DFT results

When Cs3Cd2SnF9 [P-3m1, #164] is calculated with r2SCAN meta-GGA, the field gradient Vzz (Cd) is 0.32 ×10²¹ V/m², the field gradient's asymmetry (Cd) is 0.00, the field gradient Vzz (Sn) is -0.33 ×10²¹ V/m² and the field gradient's asymmetry (Sn) is 0.00.

When YPdCu [Cmcm] is calculated with r2SCAN meta-GGA, the field gradient Vzz (Cu) is 5.35 ×10²¹ V/m², the field gradient's asymmetry (Cu) is 0.24, the quadrupole coupling size (Cu) is 28.4 MHz and the highest NQR line (Cu) is 14.4 MHz.

We ran r2SCAN meta-GGA on LaMgZn2Ga2 [P-3m1] and found that its field gradient Vzz (Ga) is 6.26 ×10²¹ V/m², its field gradient's asymmetry (Ga) is 0.00, its quadrupole coupling size (Ga) is 25.9 MHz and its highest NQR line (Ga) is 12.9 MHz.

We ran r2SCAN meta-GGA on Cs2Pd(NO3)4 [P21/c, #14] and found that its field gradient Vzz (Cs) is 5.96 ×10²¹ V/m², its field gradient's asymmetry (Cs) is 0.72, its quadrupole coupling size (Cs) is 0.495 MHz and its highest NQR line (Cs) is 0.100 MHz.

We ran r²SCAN+U on CeTiO3Cl [C2/m, #12] and found that its field gradient Vzz (Ti) is 5.38 ×10²¹ V/m², its field gradient's asymmetry (Ti) is 0.23, its quadrupole coupling size (Ti) is 32.2 MHz, its highest NQR line (Ti) is 6.85 MHz, its field gradient Vzz (Cl) is 1.36 ×10²¹ V/m² and its field gradient's asymmetry (Cl) is 0.84.

When Pd3Pt2Bi2 [C2/m, #12] is calculated with r2SCAN meta-GGA, the field gradient Vzz (Bi) is -7.65 ×10²¹ V/m², the field gradient's asymmetry (Bi) is 0.68, the quadrupole coupling size (Bi) is 78.1 MHz and the highest NQR line (Bi) is 12.5 MHz.

We ran r2SCAN meta-GGA on Ca3Pd2Al3 [Pnma, #62] and found that its field gradient Vzz (Pd) is -4.77 ×10²¹ V/m², its field gradient's asymmetry (Pd) is 0.30, its quadrupole coupling size (Pd) is 76.1 MHz and its highest NQR line (Pd) is 22.4 MHz.

We ran r2SCAN meta-GGA on La2MgGa [Cmcm] and found that its field gradient Vzz (La) is -12.4 ×10²¹ V/m², its field gradient's asymmetry (La) is 0.58, its quadrupole coupling size (La) is 61.6 MHz, its highest NQR line (La) is 12.7 MHz, its field gradient Vzz (Mg) is -0.58 ×10²¹ V/m² and its field gradient's asymmetry (Mg) is 0.10.

We ran r2SCAN meta-GGA on Cs2(AsF6)Cl [R-3m, #166] and found that its field gradient Vzz (Cl) is -1.66 ×10²¹ V/m², its field gradient's asymmetry (Cl) is 0.00, its quadrupole coupling size (Cl) is 3.28 MHz and its highest NQR line (Cl) is 1.64 MHz.

When Cs2ZnCrS4 [Fddd, #70] is calculated with r²SCAN+rVV10, the field gradient Vzz (Cs) is 7.07 ×10²¹ V/m², the field gradient's asymmetry (Cs) is 0.58, the quadrupole coupling size (Cs) is 0.586 MHz, the highest NQR line (Cs) is 0.121 MHz, the field gradient Vzz (Zn) is -2.54 ×10²¹ V/m² and the field gradient's asymmetry (Zn) is 0.20.

We ran r2SCAN meta-GGA on YbCuW2O8 [P2/c, #13] and found that its field gradient Vzz (Cu) is 4.96 ×10²¹ V/m², its field gradient's asymmetry (Cu) is 0.19, its quadrupole coupling size (Cu) is 26.4 MHz, its highest NQR line (Cu) is 13.3 MHz, its field gradient Vzz (W) is 22.8 ×10²¹ V/m² and its field gradient's asymmetry (W) is 0.70.

We ran r2SCAN meta-GGA on TlCuMnTeSe2 [P21/m, #11] and found that its field gradient Vzz (Tl) is 5.58 ×10²¹ V/m², its field gradient's asymmetry (Tl) is 0.38, its field gradient Vzz (Cu) is 1.06 ×10²¹ V/m², its field gradient's asymmetry (Cu) is 0.48, its quadrupole coupling size (Cu) is 5.66 MHz and its highest NQR line (Cu) is 2.94 MHz.

When Ba2CaLa [P4mm] is calculated with r2SCAN meta-GGA, the field gradient Vzz (La) is 5.78 ×10²¹ V/m², the field gradient's asymmetry (La) is 0.00, the quadrupole coupling size (La) is 28.8 MHz and the highest NQR line (La) is 6.17 MHz.

When HfTi2Fe9 [R-3m, #166] is calculated with r2SCAN meta-GGA, the field gradient Vzz (Hf) is 19.7 ×10²¹ V/m², the field gradient's asymmetry (Hf) is 0.00, the quadrupole coupling size (Hf) is 1604 MHz, the highest NQR line (Hf) is 344 MHz, the field gradient Vzz (Ti) is 0.31 ×10²¹ V/m² and the field gradient's asymmetry (Ti) is 0.00.

When V2Ru3Ge [Cmmm, #65] is calculated with r2SCAN meta-GGA, the field gradient Vzz (Ge) is 1.62 ×10²¹ V/m², the field gradient's asymmetry (Ge) is 0.81, the quadrupole coupling size (Ge) is 7.69 MHz and the highest NQR line (Ge) is 1.21 MHz.

When PdSbTe [P21/c, #14] is calculated with r²SCAN+rVV10, the field gradient Vzz (Pd) is 2.23 ×10²¹ V/m², the field gradient's asymmetry (Pd) is 0.82, the quadrupole coupling size (Pd) is 35.6 MHz, the highest NQR line (Pd) is 9.70 MHz, the field gradient Vzz (Sb) is 21.6 ×10²¹ V/m² and the field gradient's asymmetry (Sb) is 0.26.